Crystal & Space group & Method & Phonon contribution to the entropy (T = 50 K) [J/(mol K)] & Phonon contribution to the entropy (T = 100 K) [J/(mol K)] & Phonon contribution to the entropy (T = 200 K) [J/(mol K)] & Phonon contribution to the entropy (T = 298 K) [J/(mol K)] & Phonon contribution to the entropy (T = 600 K) [J/(mol K)] & Phonon contribution to the entropy (T = 1000 K) [J/(mol K)] & lab value \\
\hline
LaHf2F11 & Ibam, no. 72 & r2SCAN & 36 & 112 & 256 & 367 & 589 & 763 & - \\
Rb2Pb3I8 & C2/m, no. 12 & r2SCAN+rVV10 & 235 & 428 & 644 & 771 & 997 & 1162 & - \\
Ca3TeO6 & R-3, no. 148 & r2SCAN & 12 & 48 & 130 & 200 & 351 & 473 & - \\
BaRhTeO6 & P312, no. 149 & r2SCAN & 18.9 & 54.9 & 125.1 & 185.4 & 318.6 & 427.5 & - \\
Y5ScN6 & C2/m, no. 12 & r2SCAN & 10 & 53 & 160 & 250 & 438 & 586 & - \\
LaIr2Ge2 & P4/nmm, no. 129 & r2SCAN & 23.5 & 70.0 & 141.0 & 187.5 & 272.5 & 336.0 & - \\
CaAu2O4 & I41/a, no. 88 & r2SCAN & 11.9 & 41.3 & 100.1 & 149.8 & 255.5 & 340.9 & - \\
K2Zr(IO3)6 & R-3 & r2SCAN & 78 & 227 & 478 & 672 & 1080 & 1409 & - \\
TaN & I41md, no. 109 & r2SCAN & 1.2 & 6.8 & 21.4 & 34.6 & 64.0 & 88.2 & TaN (phase not stated): standard entropy 42.7 J/(mol K) (298 K) \\
MnAl2Se2S2 & C2, no. 5 & r2SCAN & 22.4 & 66.5 & 144.2 & 202.3 & 316.4 & 403.9 & - \\
MgV2O2F6 & P1 & r2SCAN+U & 16 & 57 & 148 & 227 & 393 & 527 & - \\
Sr3CaMn2O8 & P4mm, no. 99 & r2SCAN+U & 14 & 66 & 186 & 290 & 505 & 678 & - \\
Ca2YBiO6 & R3 & r2SCAN & 12 & 49 & 137 & 211 & 367 & 490 & - \\
CaLa2SnO6 & R-3, no. 148 & r2SCAN & 24 & 72 & 165 & 240 & 396 & 519 & - \\
YIn(AsO4)2 & I-4m2, no. 119 & r2SCAN & 13 & 59 & 155 & 234 & 408 & 552 & - \\
NiPdS4 & C2/c, no. 15 & r2SCAN+rVV10 & 16.2 & 48.6 & 111.6 & 160.2 & 256.8 & 331.8 & - \\
NaTiO(PO4) & P21/c & r2SCAN & 7.2 & 30.4 & 84.8 & 133.6 & 244.0 & 338.4 & - \\
stannite CuZn2InSe4 & - & r2SCAN & 43.2 & 116.0 & 228.0 & 302.4 & 437.6 & 539.2 & - \\
CuTaO3 & C2/m, no. 12 & r2SCAN & 13.0 & 37.5 & 81.5 & 117.0 & 192.0 & 252.5 & - \\
Ba2ScAlTe5 & Cmc21, no. 36 & r2SCAN+rVV10 & 72.9 & 173.7 & 307.8 & 392.4 & 546.3 & 660.6 & - \\
PbF2 & Fm-3m, no. 225 & r2SCAN & 16.2 & 43.8 & 85.2 & 112.8 & 163.5 & 201.3 & standard entropy 114.4 J/(mol K) (β, 298.15 K) \\
Li2Mg2Si4O11 & P-1, no. 2 & r2SCAN & 11 & 53 & 169 & 277 & 532 & 752 & - \\
double perovskite Ba2MnMoO6 & - & r2SCAN+U & 21 & 74 & 172 & 248 & 404 & 528 & - \\
TbBi2O4Br & P4/mmm, no. 123 & r2SCAN & 28.8 & 80.8 & 165.6 & 229.6 & 357.6 & 456.8 & - \\
Na3PaSn2S6 & C2/m, no. 12 & r2SCAN & 60 & 167 & 332 & 443 & 647 & 798 & - \\
CeAu2Al2 & P4/nmm, no. 129 & r2SCAN & 32.0 & 78.0 & 146.0 & 191.5 & 275.5 & 339.0 & - \\
BaFe2OS2 & Pmmn & r2SCAN & 19.8 & 60.0 & 129.6 & 180.6 & 279.0 & 354.0 & - \\
MgFeScO4 & Imma, no. 74 & r2SCAN+U & 2.8 & 17.5 & 64.4 & 110.6 & 214.9 & 299.6 & - \\
AlAsO4 & I-4, no. 82 & r2SCAN & 10.2 & 30.0 & 70.8 & 105.6 & 187.2 & 257.4 & - \\
Hf3SnO8 & P2, no. 3 & r2SCAN & 16 & 58 & 151 & 233 & 412 & 558 & - \\
CaLa2Te4 & I-42d, no. 122 & r2SCAN+rVV10 & 52.5 & 136.5 & 245.7 & 313.6 & 434.0 & 522.9 & - \\
CsTbCdSe3 & Cmcm & r2SCAN+rVV10 & 50.4 & 118.2 & 209.4 & 266.4 & 369.6 & 445.8 & - \\